{"formula": "monoclinic vanadium dioxide fluoride", "sg": "No. 9", "xc": "HSE06 hybrid DFT", "calculated VBM–CBM gap [eV]": 3.2}
{"formula": "Cs2U2O7", "sg": "C2/m", "xc": "r2SCAN meta-GGA", "hole Fröhlich coupling constant": 6.37, "average LO phonon energy [meV]": 49}